Calculated properties

Within r2SCAN meta-GGA, ZnHf4P (I422) (remark: metallic, and in good metals electrons carry most of the heat) is found to have an electronic thermal conductivity by Wiedemann Franz at 300 K (PBEsol) of 14 W/(m K), a bulk over shear modulus of 1.67, a longitudinal sound speed of 4.51 km/s, a transverse sound speed of 2.60 km/s, a mean sound speed of 2.89 km/s, a Debye temperature of 326 K and a minimum lattice thermal conductivity of 0.77 W/(m K).

Within r2SCAN meta-GGA, Ga4PtPdSr2 (Amm2) is found to have a resistivity times mean free path along worst axis of 20.8 ×10⁻¹⁶ Ω m².

Within r2SCAN meta-GGA, Ti4Sb2AsP (P-3m1) is found to have a field gradient Vzz (Sb) of -7.88 ×10²¹ V/m², a field gradient's asymmetry (Sb) of 0.00, a quadrupole coupling size (Sb) of 104 MHz, a highest NQR line (Sb) of 31.1 MHz, a field gradient Vzz (As) of 2.01 ×10²¹ V/m² and a field gradient's asymmetry (As) of 0.00.

AlZn2CuTe4 (I-42m) was studied in r2SCAN+rVV10 and r2SCAN, where its elastic constant (C11) equals 77.8 GPa, its elastic constant (C12) equals 43.9 GPa, its elastic constant (C13) equals 44.7 GPa, its elastic constant (C33) equals 77.6 GPa, its elastic constant (C44) equals 35.4 GPa and its elastic constant (C66) equals 35.1 GPa.

Ga3AlN3As (Pm) was studied in r2SCAN meta-GGA, where its bulk modulus equals 144 GPa.

A nanosheet of PtVSe3Te (Pm) (2L) was studied in r2SCAN+D3(BJ), where its cleavage energy equals 0.5 J/m².

The (1 0 1) surface plane of ZnSr (Pnma) was studied in r2SCAN meta-GGA, where its surface energy equals 0.5 J/m².

Mobile holes (h⁺) in ZnCu2SiSe2S2 (C2) was studied in HSE06 with spin–orbit coupling, where its Seebeck coefficient at 900 K (doping 1e+18 per cm³) equals 746 μV/K, its Seebeck coefficient at 900 K (doping 1e+19 per cm³) equals 548 μV/K, its Seebeck coefficient at 900 K (doping 1e+20 per cm³) equals 354 μV/K and its Seebeck coefficient at 900 K (doping 1e+21 per cm³) equals 181 μV/K.

Within PET-OMat-S (machine-learned potential), In4CdP4Se (R3m) is found to have a lowest optical phonon at the zone centre (negative if imaginary) of 32.41 cm⁻¹.

Within r2SCAN with HSE06 band edges, Ge on P's site in BaCuSi2P3 (P21/m) (site 4f at 0.38 0.55 0.25, in the growth that favours it most) (remark: further charges may be stable) is found to have a formation energy with Fermi level in mid gap of 1.18 eV.

MoNbLiB6 (P-6m2) was studied in r2SCAN meta-GGA, where its formation energy equals -0.5 eV per atom.

Within DFT (PBEsol), ZnPt2Y (P4/mmm) is found to have a bulk modulus of 147 GPa.